Simulation summary

With DFT (PBE), we obtain for Mn6SnGeC2 (P4/mmm) a cell volume V (10 atoms) of 113.3 Å³ and a volume per atom of 11.33 Å³.
Calculations on B2 FeCo (Pm-3m) with r2SCAN meta-GGA yield a unit cell volume (Z = 1) of 22.86 Å³ and a volume per atom of 11.43 Å³.